DFT results

When orthorhombic Zn2TaN3 (#36) is calculated with r2SCAN+rVV10, the conventional cell volume is 299.3 Å³ and the number of formula units Z is 4.
We ran WC on B1 CaO and found that its volume of the unit cell (Z = 4) is 108.7 Å³.